DFT results

According to HSE06 hybrid DFT, monoclinic Ni₃PdPt (C2/m) has a theoretical electronic band gap of 0.00 eV.
At the HSE06 hybrid DFT level, monoclinic Ba₂GeBr₆ (P2₁/c) shows a theoretical electronic band gap of 3.83 eV.
According to HSE06 hybrid DFT, cubic KSrHfNbO₆ (F-43m) has a theoretical electronic band gap of 3.95 eV.
At the HSE06 hybrid DFT level, MgIn2S4 (I-42m) shows a theoretical electronic band gap of 2.79 eV.
According to vdW-DF, BaMg2AgAu (I4mm) has a theoretical electronic band gap of 0.00 eV.
According to r2SCAN meta-GGA, the (11-20) surface of WMo2Ru3 (P-6m2) (5.5 Å film) has a theoretical electronic band gap of 0.00 eV.
At the HSE06 hybrid DFT level, cubic NbPtNi₄ (F-43m) shows a theoretical electronic band gap of 0.00 eV.
At the HSE06 hybrid DFT level, orthorhombic Ba₂Cu₃O₆ (Fmmm) shows a theoretical electronic band gap of 0.26 eV.
According to DD-r2SCANH with spin-orbit coupling, orthorhombic CdAsP (I2₁2₁2₁) has a theoretical electronic band gap of 1.24 eV.
According to HSE06 hybrid DFT, TlCu2PSe3 (P213) has a theoretical electronic band gap of 1.82 eV.
At the HSE06 hybrid DFT level, Y2PtZnO6 (R-3) shows a theoretical electronic band gap of 3.71 eV.
According to HSE06 hybrid DFT, KLiHfF6 (P-31c) has a theoretical electronic band gap of 9.77 eV.
At the HSE06 hybrid DFT level, C8H20N6O4S2 (P-1) shows a theoretical electronic band gap of 4.24 eV.
According to HSEsol, Sc4AuCu3 (P4/mmm) (on the lattice of Sc4AuZn3) has a theoretical electronic band gap of 0.00 eV.
At the HSE06 hybrid DFT level, trigonal Rb₂AgCrI₆ (P-3m1) (AFM, alternating (10-11) planes) shows a theoretical electronic band gap of 1.72 eV.
According to DFT (PBEsol), hexagonal Sc₂TaZn₆ (P6/mmm) has a theoretical electronic band gap of 0.00 eV.